Computed values

DFT (r2SCAN) predicts that cubic Al1 Ir1 Li1 Mg1 [F-43m, cubic] has a magnetization M of 0.00 μ_B/atom.
DFT (r2SCAN) predicts that rhombohedral H5 Ti4 [R-3m, rhombohedral] has a magnetization M of 0.09 μ_B/atom.
DFT (r2SCAN) gives tetragonal Bi1 Cs3 Ga8 [I-4m2, tetragonal] a magnetization M of 0.00 μ_B/atom.
DFT (r2SCAN) predicts that ScAlN2 [R-3m] has a magnetization M of 0.00 μ_B/atom.
DFT (r2SCAN) predicts that orthorhombic H3 Hf1 Mn1 [Cmcm, orthorhombic] has a magnetization M of 0.00 μ_B/atom.
DFT (r2SCAN) predicts that tetragonal Gd1 Nb5 Os4 [P4/m, tetragonal] has a magnetization M of 0.70 μ_B/atom.
DFT (r2SCAN) predicts that orthorhombic Cu3 S2 Ta1 Te2 [Cmm2, orthorhombic] has a magnetization M of 0.00 μ_B/atom.
DFT (r2SCAN) gives Y2Pt3Si5 [Ibam] a magnetization M of 0.00 μ_B/atom.
DFT (r2SCAN) predicts that orthorhombic Fe2 Ge3 Zr3 [Cmcm, orthorhombic] has a magnetization M of 0.54 μ_B/atom.
DFT (r2SCAN) gives orthorhombic La3 Ru2 Si3 [Cmcm, orthorhombic] a magnetization M of 0.00 μ_B/atom.
DFT (r2SCAN) predicts that tetragonal Tc1 W4 [I4/m, tetragonal] has a magnetization M of 0.00 μ_B/atom.
r²SCAN+rVV10 predicts that orthorhombic Au4 Sn5 [Imm2, orthorhombic] has a magnetization M of 0.00 μ_B/atom.